First-principles data

Compound & Symmetry & System & Method & Result \\
\hline
RhMgRbCl₆ & P312 & - & G0W0+BSE & E_opt (first bright exciton) 4.234 eV \\
PtBaSO₆ & P312 & - & G0W0+BSE & E_opt (first bright exciton) 3.909 eV; RI at 589 nm (incl. excitons) 2.078 \\
RhCaO₆I & P312 & on the lattice of BaRhO6I & HSE06+BSE & E_opt (first bright exciton) 2.229 eV \\
Pd₂ZrO₆ & P-31m & - & HSE06+BSE & E_opt (first bright exciton) 2.555 eV \\
SrNiSO6 & P312 & - & HSE06+BSE & E_opt (first bright exciton) 2.341 eV \\